Calculated properties

compound	space group	theory	result
Cu2ZrS3	P2_1/m	HSE06+D3	unit-cell volume 231.2 Å³; number of atoms in the cell 12
Y8Te3	C2/m	DFT-PBEsol	unit cell volume 2522 Å³; number of formula units Z 8; volume per atom 28.66 Å³